Computed values

Calculations on PuIBrF (space group R3m) with r2SCAN+rVV10 yield a single-layer total magnetization of 5 μB per formula unit, an overall nucleus-to-nucleus thickness of the 2D sheet of 4.12 angstrom, a single-layer strain on separation from the parent crystal of 0.0 %, a d$_{interlayer}$ (bulk) of 7.38 angstrom and a distance of closest approach between atoms of different layers of 4.05 angstrom.